{"formula": "trigonal Hf₃C₂", "sg": "P3̄m1, trigonal", "xc": "optB88-vdW", "electronic density of states near the Fermi level (within about 0.2 eV) [states/eV per atom]": 0.511}
{"formula": "A15 SnTa₃", "case": "biaxial ε∥ = -3.6%, (001) plane", "xc": "vdW-DF3-opt1", "electronic density of states near the Fermi level (within about 0.2 eV) [states/eV per atom]": 0.980, "E(ε) − E(0) [meV per atom]": 54.12, "mean biaxial stress (tension positive) [GPa]": -14.79}
{"formula": "ScSbS", "sg": "P4/nmm", "case": "+4.5% uniaxial strain along [001]", "xc": "r²SCAN", "electronic density of states near the Fermi level (within about 0.2 eV) [states/eV per atom]": 0.132, "E(ε) − E(0) [meV per atom]": 16.94, "uniaxial stress σ (positive in tension) [GPa]": 5.109}
{"formula": "cubic Ba₂Sb", "sg": "Fm3̄m, cubic", "xc": "rev-vdW-DF2", "electronic density of states near the Fermi level (within about 0.2 eV) [states/eV per atom]": 0.862, "avg. Fermi velocity vF [10⁵ m/s]": 3.256, "VRH shear modulus G [GPa]": 8.55, "VRH Young's modulus [GPa]": 23.12, "elastic stiffness coefficient c11 [GPa]": 45.01, "elastic stiffness coefficient c12 [GPa]": 16.64}